First-principles data

Formula & Symmetry & Method & Heat of formation [eV per atom] \\
\hline
magnesium cobalt diphosphate & C2 & r2SCAN+U & -2.50 \\
yttrium platinum antimonide & F-43m & revPBE & -1.21 \\